- chalcopyrite GeP$_{2}$Zn [I$\bar{4}$2d, #122], +1% biaxial strain in the (110) plane, other dimensions held: PBEsol lowest optical phonon at the zone centre (negative if imaginary) 95.02 cm⁻¹
- Ag$_{5}$Pt [Pmmm, #47]: PBEsol lowest optical phonon at the zone centre (negative if imaginary) 49.05 cm⁻¹
- Ga$_{2}$InP$_{2}$Sb [Imm2, #44], -1.5% uniaxial strain along [010]: r2SCAN lowest optical phonon at the zone centre (negative if imaginary) 49.43 cm⁻¹
- CoGe$_{2}$ [Pnnm, #58]: HSE06 lowest optical phonon at the zone centre (negative if imaginary) 77.75 cm⁻¹
- Al$_{6}$Cu$_{2}$LaY [Amm2, #38]: PBEsol lowest optical phonon at the zone centre (negative if imaginary) 100.8 cm⁻¹
- B$_{2}$MnTi$_{2}$ [Cmmm, #65]: r2SCAN lowest optical phonon at the zone centre (negative if imaginary) 230.2 cm⁻¹
- TiSi2-type Ge$_{2}$Ti, -1% uniaxial strain along [001]: r2SCAN lowest optical phonon at the zone centre (negative if imaginary) 96.34 cm⁻¹
- Ga$_{3}$IrPt$_{12}$ [P4/mmm, #123]: SevenNet-0 (machine-learned potential) lowest optical phonon at the zone centre (negative if imaginary) 22.76 cm⁻¹
- Cu2RhCo4Ni [P4/mmm]: PBEsol lowest optical phonon at the zone centre (negative if imaginary) 125.1 cm⁻¹
- AsGa$_{5}$N$_{2}$P$_{2}$ [Imm2, #44]: MACE-MPA-0 (machine-learned potential) lowest optical phonon at the zone centre (negative if imaginary) 61.51 cm⁻¹
- CNbW$_{2}$ [Cmcm, #63]: r2SCAN lowest optical phonon at the zone centre (negative if imaginary) -31.20 cm⁻¹
- CsF$_{6}$NaSe [P312, #149], +2% biaxial strain in the (0001) plane: r2SCAN lowest optical phonon at the zone centre (negative if imaginary) 20.34 cm⁻¹, mean electronic relative permittivity 2.065, long-wavelength refractive index (mean over directions) 1.437, birefringence (extraordinary less ordinary index) -0.008